Calculated properties

Calculations on the dilute limit of Au doping in famatinite-type Cu3AsSe4 with DFT (r2SCAN) (remark: it replaces As) yield a heat of solution at saturation of 0.45 eV and a change of volume of -1.3 Å³ per solute atom.
With r2SCAN+rVV10, we obtain for Bi3InTe6 [R3m, no. 160] (absolute temperature 300 K) a frequency below which heat is carried in 100 nm grains (50%) of 27 cm-1 and a frequency below which heat is carried in 100 nm grains (90%) of 94 cm-1.
With HSE06+BSE, we obtain for Si2H2Cl4 [P21/c, no. 14] a binding energy of the lowest direct exciton of 1.942 eV, an energy of the lowest bright exciton of 3.971 eV and a refractive index at 589 nm with excitons of 1.754.
Calculations on Ca4EuO(BO3)3 [Cm] with DFT (r2SCAN) yield a net moment of 0.3 μB/atom.
With DFT (r2SCAN), we obtain for LaPd2SiP [I4mm, no. 107] a unscreened plasma energy of free electrons of 4.57 eV, a least unscreened plasma energy over polarisations of 4.17 eV, a lowest plasmon of 14.85 eV, an interband onset of 0.32 eV, a sunlight absorbed by an opaque piece of 51 % and a daylight through a 10 nm film of 33 %.
Calculations on CaB4O6F2 [P-1] with DFT (r2SCAN) yield a r2SCAN gap without the coupling of 6.50 eV.
Calculations on a P_As center in Ta4Co5As5 [I-4, no. 82] (8g (0.09, 0.21, 0.75)) with r2SCAN with HSE06 band edges yield a zero phonon line (electron capture at charge +1) of 1.15 eV, a relaxation energy (electron capture at charge +1) of 0.33 eV, a mean phonon energy (electron capture at charge +1) of 29 meV, a lower bound on the Huang Rhys factor (electron capture at charge +1) of 11.5, a classical barrier to nonradiative capture (electron capture at charge +1) of 0.52 eV and an emission peak if radiative (electron capture at charge +1) of 0.82 eV.
Calculations on a Nb_Ti center in ilmenite-type ZnTiO3 [R-3, no. 148] with r2SCAN with HSE06 band edges yield a transition level below conduction band (+1/0) of 0.78 eV.
Calculations on a-Ta–La–Si–O (19.2 at.% Ta, 7.9 at.% La, 4.4 at.% Si and 68.6 at.% O) with DFT (r2SCAN) (remark: a learned potential made the glass) yield a static dielectric constant of 18.701.
With DFT (r2SCAN), we obtain for Ta2V2CrRh [Pm, no. 6] a volume of 15 Å³/atom.
With r2SCAN+rVV10, we obtain for C7H5CuN6S [P21/c, no. 14] a hole mass (along a) of 1.0 m_e and a hole mass (normal to the ab plane) of 15 m_e.
Calculations on Im-3m Cs(110) grown on F-43m AlAs(110) with r2SCAN+rVV10 yield a shortest distance across of 3.50 Å and an interface dipole of -2.05 eV.
With DFT (r2SCAN), we obtain for Ta2Al3 [C2/m] a states at Fermi level with spin-orbit coupling of 0.39 per eV per atom and a cohesive energy with spin-orbit coupling of 5.43 eV/atom.
Calculations on Cr(BF4)F [C2/c, no. 15] with r2SCAN+U yield an electrons per atom (filled shells, Cr 3d) of 4.3, a band centre from the valence band top (filled shells, Cr 3d) of -1.38 eV, an electrons per atom (filled shells, B 2p) of 0.8, a band centre from the valence band top (filled shells, B 2p) of -9.18 eV, an electrons per atom (filled shells, F 2p) of 5.6 and a band centre from the valence band top (filled shells, F 2p) of -6.57 eV.
Calculations on Rb2Al2P2S9 [Pmn21, no. 31] with r2SCAN+rVV10 yield an energy of formation of -1.0 eV/atom.
Calculations on La3Hf2N6 [I4/mmm] with DFT (r2SCAN) yield a states at the Fermi level per eV per atom of its element (La 5d) of 0.063, a states at the Fermi level per eV per atom of its element (La 4f) of 0.034, a states at the Fermi level per eV per atom of its element (Hf 5d) of 0.054 and a states at the Fermi level per eV per atom of its element (N 2p) of 0.36.
Calculations on Ca4Al6WO16 [I-4, no. 82] with r2SCAN shifted to the HSE06 gap yield a refractive index at long wavelengths of 1.63, an electronic permittivity of 2.64, a refractive index at 589 nm of 1.64, a birefringence at long wavelengths of 0.001, a birefringence at 589 nm of 0.001 and a Abbe number of 50.
With DFT (r2SCAN), we obtain for K2RbTlI4 [P2/m, no. 10] (remark: doubtful) a mean electron mass of 0.55 m_e.
Calculations on Sc2NiIn [P4/mmm, no. 123] with DFT (r2SCAN) yield a resistivity times mean free path along worst axis of 14.7 ×10⁻¹⁶ Ω m².
With r2SCAN and r2SCAN+rVV10, we obtain for ErAgTe2 [P-421m, no. 113] (remark: signs depend on the cell's orientation) an electrons' part of the Pockels coefficient (r41) of 0.13 pm/V and an electrons' part of the Pockels coefficient (r63) of 0.12 pm/V.
Calculations on RhIrZn2 [Cm] with DFT (r2SCAN) yield an electrons per atom (filled shells, Rh 4d) of 8.6, a band centre from the Fermi level (filled shells, Rh 4d) of -2.58 eV, an electrons per atom (filled shells, Ir 5d) of 8.3, a band centre from the Fermi level (filled shells, Ir 5d) of -2.88 eV, an electrons per atom (filled shells, Zn 3d) of 10 and a band centre from the Fermi level (filled shells, Zn 3d) of -7.28 eV.
Calculations on In2Ga2STe3 [P3m1, no. 156] with HSE06+D3(BJ) yield an energy of formation of -0.4 eV/atom.
With DFT (r2SCAN), we obtain for Hf3ZrS2 [P-3m1] a computed band gap of 0.0 eV.
Calculations on a P_Ge center in hexagonal-diamond Ge (Δμ at the growth limit of lowest defect ΔHf) with r2SCAN with HSE06 band edges (remark: further charges may be stable) yield a formation energy with Fermi level in mid gap of 0.53 eV.